Computed values

r2SCAN+rVV10 with HSE06 band edges run on silver zinc indium telluride (AgZnInTe3) (No. 8), Vac_Zn (remark: further charges may be stable) finished: zero-phonon line energy E_ZPL for capture of an electron by the defect with charge -1 = 0.71 eV, lattice reorganization energy λ (e⁻ capture, initial q = -1) = 0.07 eV, PL peak position for radiative electron capture by the -1 charge state = 0.65 eV, photoluminescence linewidth at 300 K for recombination of a conduction-band electron with the defect in charge state -1 = 0.14 eV
r2SCAN with HSE06 band edges run on Mg2GeO4 (Imma), N on O's site, site 8i at 0.22 0.25 0.0 (remark: further charges may be stable) finished: zero-phonon line (ZPL) for hole capture at q = -1 = 2.66 eV, Franck–Condon shift for hole capture at charge -1 = 1.15 eV, mean phonon energy of the q → q + 1 hole-capture transition with q = -1 = 63 meV, lower bound on the Huang–Rhys factor S for hole capture in charge state -1 = 18.1, ΔEb (classical, nonradiative hole capture, q = -1) = 0.50 eV, photoluminescence peak energy for radiative recombination of a valence-band hole with the defect in charge state -1 = 1.51 eV
r2SCAN with HSE06 band edges run on gallium niobate (GaNbO4) (No. 12), W_Nb (remark: further charges may be stable) finished: zero-phonon line (ZPL) for hole capture at q = 0 = 4.12 eV, Franck–Condon shift for hole capture at charge 0 = 1.03 eV, mean phonon energy of the q → q + 1 hole-capture transition with q = 0 = 85 meV, lower bound on the Huang–Rhys factor S for hole capture in charge state 0 = 12.1, ΔEb (classical, nonradiative hole capture, q = 0) = 2.34 eV, photoluminescence peak energy for radiative recombination of a valence-band hole with the defect in charge state 0 = 3.10 eV
r2SCAN with HSE06 band edges run on 6H-silicon carbide, Vac_Si, site 2b at 1/3 2/3 0.17 finished: zero-phonon line energy E_ZPL for capture of an electron by the defect with charge +2 = 1.47 eV, lattice reorganization energy λ (e⁻ capture, initial q = +2) = 0.36 eV, mean phonon energy of the q → q − 1 electron-capture transition with q = +2 = 91 meV, lower bound on the HR factor for electron capture at charge +2 = 4.0, classical ΔEb for nonradiative electron capture at charge +2 = 0.85 eV, PL peak position for radiative electron capture by the +2 charge state = 1.11 eV
r2SCAN with HSE06 band edges run on Rh2O3(II)-type aluminium oxide, N_O, site 8d at 0.15 0.39 0.4 finished: zero-phonon line energy E_ZPL for capture of an electron by the defect with charge 0 = 4.53 eV, lattice reorganization energy λ (e⁻ capture, initial q = 0) = 1.67 eV, mean phonon energy of the q → q − 1 electron-capture transition with q = 0 = 79 meV, lower bound on the HR factor for electron capture at charge 0 = 21.2, PL peak position for radiative electron capture by the 0 charge state = 2.87 eV
r2SCAN with HSE06 band edges run on Cu2HgSiSe2S2 (Fmm2), N on Se's site (remark: further charges may be stable) finished: zero-phonon line energy E_ZPL for capture of an electron by the defect with charge 0 = 0.87 eV, lattice reorganization energy λ (e⁻ capture, initial q = 0) = 0.16 eV, mean phonon energy of the q → q − 1 electron-capture transition with q = 0 = 35 meV, classical ΔEb for nonradiative electron capture at charge 0 = 0.79 eV, PL peak position for radiative electron capture by the 0 charge state = 0.71 eV, photoluminescence linewidth at 300 K for recombination of a conduction-band electron with the defect in charge state 0 = 0.23 eV
r2SCAN with HSE06 band edges run on hexagonal lanthanum(III) oxide, Ti_La finished: zero-phonon line (ZPL) for hole capture at q = 0 = 4.24 eV, Franck–Condon shift for hole capture at charge 0 = 1.28 eV, mean phonon energy of the q → q + 1 hole-capture transition with q = 0 = 67 meV, lower bound on the Huang–Rhys factor S for hole capture in charge state 0 = 19.1, ΔEb (classical, nonradiative hole capture, q = 0) = 1.72 eV, photoluminescence peak energy for radiative recombination of a valence-band hole with the defect in charge state 0 = 2.96 eV
r2SCAN with HSE06 band edges run on CuPN2 (I-42d), Cu vacancy (remark: further charges may be stable) finished: zero-phonon line energy E_ZPL for capture of an electron by the defect with charge 0 = 2.74 eV, lattice reorganization energy λ (e⁻ capture, initial q = 0) = 0.27 eV, mean phonon energy of the q → q − 1 electron-capture transition with q = 0 = 93 meV, lower bound on the HR factor for electron capture at charge 0 = 2.9, classical ΔEb for nonradiative electron capture at charge 0 = 5.67 eV, PL peak position for radiative electron capture by the 0 charge state = 2.47 eV
r2SCAN with HSE06 band edges run on calcium thiogallate (CaGa2S4) (No. 70), Vac_Ga, site 32h at 0.09 0.3 0.25 (remark: further charges may be stable) finished: zero-phonon line energy E_ZPL for capture of an electron by the defect with charge +1 = 2.05 eV, lattice reorganization energy λ (e⁻ capture, initial q = +1) = 1.32 eV, mean phonon energy of the q → q − 1 electron-capture transition with q = +1 = 25 meV, lower bound on the HR factor for electron capture at charge +1 = 52.0, classical ΔEb for nonradiative electron capture at charge +1 = 0.10 eV, PL peak position for radiative electron capture by the +1 charge state = 0.73 eV
r2SCAN+rVV10 with HSE06 band edges run on BaCaZnP2 (Cmc21), P vacancy, site 4a at 0 0.45 0.51 (remark: further charges may be stable) finished: zero-phonon line energy E_ZPL for capture of an electron by the defect with charge +2 = 0.73 eV, lattice reorganization energy λ (e⁻ capture, initial q = +2) = 0.30 eV, mean phonon energy of the q → q − 1 electron-capture transition with q = +2 = 20 meV, lower bound on the HR factor for electron capture at charge +2 = 14.9, classical ΔEb for nonradiative electron capture at charge +2 = 0.16 eV, PL peak position for radiative electron capture by the +2 charge state = 0.43 eV
r2SCAN+rVV10 with HSE06 band edges run on Sc2CF2 (P-3m1), Sc vacancy finished: zero-phonon line energy E_ZPL for capture of an electron by the defect with charge -1 = 1.01 eV, lattice reorganization energy λ (e⁻ capture, initial q = -1) = 0.53 eV, mean phonon energy of the q → q − 1 electron-capture transition with q = -1 = 54 meV, lower bound on the HR factor for electron capture at charge -1 = 9.8, classical ΔEb for nonradiative electron capture at charge -1 = 0.11 eV, PL peak position for radiative electron capture by the -1 charge state = 0.48 eV
r2SCAN+rVV10 with HSE06 band edges run on zinc tin selenide (Zn2SnSe4) (No. 82), Se_i finished: zero-phonon line energy E_ZPL for capture of an electron by the defect with charge +1 = 1.24 eV, lattice reorganization energy λ (e⁻ capture, initial q = +1) = 0.46 eV, mean phonon energy of the q → q − 1 electron-capture transition with q = +1 = 17 meV, lower bound on the HR factor for electron capture at charge +1 = 26.3, classical ΔEb for nonradiative electron capture at charge +1 = 0.33 eV, PL peak position for radiative electron capture by the +1 charge state = 0.78 eV
r2SCAN with HSE06 band edges run on gallium aluminum nitride (GaAl2N3) (No. 9), N_Ga finished: zero-phonon line energy E_ZPL for capture of an electron by the defect with charge +1 = 2.39 eV, lattice reorganization energy λ (e⁻ capture, initial q = +1) = 1.02 eV, mean phonon energy of the q → q − 1 electron-capture transition with q = +1 = 56 meV, lower bound on the HR factor for electron capture at charge +1 = 18.1, classical ΔEb for nonradiative electron capture at charge +1 = 0.46 eV, PL peak position for radiative electron capture by the +1 charge state = 1.38 eV
r2SCAN+rVV10 with HSE06 band edges run on BiSiSe3 (No. 148), H_i finished: zero-phonon line (ZPL) for hole capture at q = 0 = 0.96 eV, Franck–Condon shift for hole capture at charge 0 = 0.59 eV, mean phonon energy of the q → q + 1 hole-capture transition with q = 0 = 26 meV, lower bound on the Huang–Rhys factor S for hole capture in charge state 0 = 22.8, ΔEb (classical, nonradiative hole capture, q = 0) = 0.06 eV
r2SCAN with HSE06 band edges run on luzonite-type InGa3N4, Vac_N finished: zero-phonon line energy E_ZPL for capture of an electron by the defect with charge +2 = 1.85 eV, lattice reorganization energy λ (e⁻ capture, initial q = +2) = 0.65 eV, mean phonon energy of the q → q − 1 electron-capture transition with q = +2 = 36 meV, lower bound on the HR factor for electron capture at charge +2 = 17.9, classical ΔEb for nonradiative electron capture at charge +2 = 0.55 eV, PL peak position for radiative electron capture by the +2 charge state = 1.20 eV
r2SCAN+rVV10 with HSE06 band edges run on orthorhombic SiP2 (Pbam), Ge on P's site, site 4h at 0.11 0.61 0.5 (remark: further charges may be stable) finished: zero-phonon line energy E_ZPL for capture of an electron by the defect with charge 0 = 0.98 eV, lattice reorganization energy λ (e⁻ capture, initial q = 0) = 0.29 eV, mean phonon energy of the q → q − 1 electron-capture transition with q = 0 = 27 meV, lower bound on the HR factor for electron capture at charge 0 = 10.9, classical ΔEb for nonradiative electron capture at charge 0 = 0.40 eV, PL peak position for radiative electron capture by the 0 charge state = 0.68 eV
r2SCAN+rVV10 with HSE06 band edges run on magnesium tin selenide (Mg4SnSe6) (No. 9), vanadium dopant on a Sn site finished: zero-phonon line energy E_ZPL for capture of an electron by the defect with charge +1 = 1.45 eV, lattice reorganization energy λ (e⁻ capture, initial q = +1) = 0.40 eV, mean phonon energy of the q → q − 1 electron-capture transition with q = +1 = 27 meV, lower bound on the HR factor for electron capture at charge +1 = 14.5, classical ΔEb for nonradiative electron capture at charge +1 = 0.70 eV, PL peak position for radiative electron capture by the +1 charge state = 1.05 eV
r2SCAN with HSE06 band edges run on chalcopyrite-type zinc silicon phosphide, Si_i finished: zero-phonon line energy E_ZPL for capture of an electron by the defect with charge +1 = 1.01 eV, lattice reorganization energy λ (e⁻ capture, initial q = +1) = 0.84 eV
r2SCAN with HSE06 band edges run on La3BO3N2 (Pnma), C on O's site, site 4c at 0.4 0.25 0.42 finished: zero-phonon line (ZPL) for hole capture at q = 0 = 1.34 eV, Franck–Condon shift for hole capture at charge 0 = 0.88 eV, mean phonon energy of the q → q + 1 hole-capture transition with q = 0 = 57 meV, lower bound on the Huang–Rhys factor S for hole capture in charge state 0 = 15.5, ΔEb (classical, nonradiative hole capture, q = 0) = 0.06 eV
r2SCAN with HSE06 band edges run on AgI3O8 (No. 30), Cl_O, site 4c at 0.08 0.25 0.41 finished: zero-phonon line energy E_ZPL for capture of an electron by the defect with charge 0 = 1.91 eV, lattice reorganization energy λ (e⁻ capture, initial q = 0) = 0.84 eV, mean phonon energy of the q → q − 1 electron-capture transition with q = 0 = 46 meV, classical ΔEb for nonradiative electron capture at charge 0 = 0.34 eV, PL peak position for radiative electron capture by the 0 charge state = 1.07 eV, photoluminescence linewidth at 300 K for recombination of a conduction-band electron with the defect in charge state 0 = 0.55 eV
r2SCAN+rVV10 with HSE06 band edges run on Ba4SeS3 (No. 65), Vac_S, site 4e at 0.25 0.25 0 (remark: further charges may be stable) finished: zero-phonon line (ZPL) for hole capture at q = +1 = 1.70 eV, mean phonon energy of the q → q + 1 hole-capture transition with q = +1 = 17 meV
r2SCAN with HSE06 band edges run on zinc beryllium selenide (Zn3BeSe4) (No. 121), Se_Zn, site 4d at 0 0.5 0.25 (remark: further charges may be stable) finished: zero-phonon line (ZPL) for hole capture at q = -1 = 1.96 eV, Franck–Condon shift for hole capture at charge -1 = 0.92 eV, mean phonon energy of the q → q + 1 hole-capture transition with q = -1 = 16 meV, lower bound on the Huang–Rhys factor S for hole capture in charge state -1 = 58.4, ΔEb (classical, nonradiative hole capture, q = -1) = 0.29 eV, photoluminescence peak energy for radiative recombination of a valence-band hole with the defect in charge state -1 = 1.04 eV
r2SCAN with HSE06 band edges run on BaAg2MgV2O8 (No. 147), F_O, site 2d at 1/3 2/3 0.98 (remark: further charges may be stable) finished: zero-phonon line (ZPL) for hole capture at q = 0 = 2.82 eV, Franck–Condon shift for hole capture at charge 0 = 1.05 eV, mean phonon energy of the q → q + 1 hole-capture transition with q = 0 = 65 meV, lower bound on the Huang–Rhys factor S for hole capture in charge state 0 = 16.1, photoluminescence peak energy for radiative recombination of a valence-band hole with the defect in charge state 0 = 1.76 eV
r2SCAN with HSE06 band edges run on orthorhombic calcium fluoride, O_F, site 4c at 0.48 0.25 0.84 finished: zero-phonon line energy E_ZPL for capture of an electron by the defect with charge 0 = 5.77 eV, lattice reorganization energy λ (e⁻ capture, initial q = 0) = 2.05 eV, mean phonon energy of the q → q − 1 electron-capture transition with q = 0 = 41 meV, lower bound on the HR factor for electron capture at charge 0 = 49.6, classical ΔEb for nonradiative electron capture at charge 0 = 1.69 eV, PL peak position for radiative electron capture by the 0 charge state = 3.72 eV
r2SCAN with HSE06 band edges run on Ag6W3O8(TeO3)4 (No. 15), Te_Ag, site 8f at 0.11 0.15 0.7 finished: zero-phonon line energy E_ZPL for capture of an electron by the defect with charge 0 = 1.97 eV, lattice reorganization energy λ (e⁻ capture, initial q = 0) = 0.59 eV, mean phonon energy of the q → q − 1 electron-capture transition with q = 0 = 44 meV, classical ΔEb for nonradiative electron capture at charge 0 = 0.80 eV, PL peak position for radiative electron capture by the 0 charge state = 1.38 eV, photoluminescence linewidth at 300 K for recombination of a conduction-band electron with the defect in charge state 0 = 0.46 eV
r2SCAN+rVV10 with HSE06 band edges run on thallium copper tantalum sulfide (Tl3Cu3Ta2S8) (No. 5), W_Ta finished: zero-phonon line (ZPL) for hole capture at q = 0 = 1.69 eV, Franck–Condon shift for hole capture at charge 0 = 0.35 eV, mean phonon energy of the q → q + 1 hole-capture transition with q = 0 = 31 meV, ΔEb (classical, nonradiative hole capture, q = 0) = 1.25 eV, photoluminescence peak energy for radiative recombination of a valence-band hole with the defect in charge state 0 = 1.33 eV, emission bandwidth at 300 K for hole capture by a center of charge 0 = 0.34 eV
r2SCAN with HSE06 band edges run on Na2PdP2O7 (No. 15), N_O, site 4e at 0 0.53 0.25 (remark: further charges may be stable) finished: zero-phonon line energy E_ZPL for capture of an electron by the defect with charge 0 = 1.86 eV, lattice reorganization energy λ (e⁻ capture, initial q = 0) = 0.77 eV, mean phonon energy of the q → q − 1 electron-capture transition with q = 0 = 86 meV, lower bound on the HR factor for electron capture at charge 0 = 9.0, classical ΔEb for nonradiative electron capture at charge 0 = 0.38 eV, PL peak position for radiative electron capture by the 0 charge state = 1.09 eV
r2SCAN+rVV10 with HSE06 band edges run on In2Se2S (No. 109), Se_In (remark: further charges may be stable) finished: zero-phonon line energy E_ZPL for capture of an electron by the defect with charge 0 = 1.24 eV, lattice reorganization energy λ (e⁻ capture, initial q = 0) = 0.76 eV, mean phonon energy of the q → q − 1 electron-capture transition with q = 0 = 19 meV, lower bound on the HR factor for electron capture at charge 0 = 40.5, classical ΔEb for nonradiative electron capture at charge 0 = 0.08 eV, PL peak position for radiative electron capture by the 0 charge state = 0.48 eV
r2SCAN+rVV10 with HSE06 band edges run on cubic potassium cesium antimonide, O_Sb finished: zero-phonon line (ZPL) for hole capture at q = 0 = 0.91 eV, Franck–Condon shift for hole capture at charge 0 = 0.34 eV, mean phonon energy of the q → q + 1 hole-capture transition with q = 0 = 24 meV, lower bound on the Huang–Rhys factor S for hole capture in charge state 0 = 14.1, ΔEb (classical, nonradiative hole capture, q = 0) = 0.23 eV, photoluminescence peak energy for radiative recombination of a valence-band hole with the defect in charge state 0 = 0.56 eV
r2SCAN with HSE06 band edges run on alpha-silicon nitride (No. 159), Mn_Si, site 6c at 0.08 0.51 0 (remark: further charges may be stable) finished: zero-phonon line (ZPL) for hole capture at q = -2 = 3.70 eV, Franck–Condon shift for hole capture at charge -2 = 0.80 eV, mean phonon energy of the q → q + 1 hole-capture transition with q = -2 = 92 meV, lower bound on the Huang–Rhys factor S for hole capture in charge state -2 = 8.7, ΔEb (classical, nonradiative hole capture, q = -2) = 2.61 eV, photoluminescence peak energy for radiative recombination of a valence-band hole with the defect in charge state -2 = 2.90 eV
r2SCAN with HSE06 band edges run on rubidium dysprosium oxide (RbDyO2) (No. 166), Dy_Rb (remark: further charges may be stable) finished: zero-phonon line (ZPL) for hole capture at q = +1 = 4.33 eV, Franck–Condon shift for hole capture at charge +1 = 1.26 eV, mean phonon energy of the q → q + 1 hole-capture transition with q = +1 = 40 meV, lower bound on the Huang–Rhys factor S for hole capture in charge state +1 = 31.9, ΔEb (classical, nonradiative hole capture, q = +1) = 1.86 eV, photoluminescence peak energy for radiative recombination of a valence-band hole with the defect in charge state +1 = 3.07 eV
r2SCAN+rVV10 with HSE06 band edges run on anti-K2NiF4-type Ca4Sb2O, C_Sb finished: zero-phonon line energy E_ZPL for capture of an electron by the defect with charge 0 = 1.08 eV, lattice reorganization energy λ (e⁻ capture, initial q = 0) = 0.38 eV, mean phonon energy of the q → q − 1 electron-capture transition with q = 0 = 29 meV, lower bound on the HR factor for electron capture at charge 0 = 13.1, classical ΔEb for nonradiative electron capture at charge 0 = 0.32 eV, PL peak position for radiative electron capture by the 0 charge state = 0.70 eV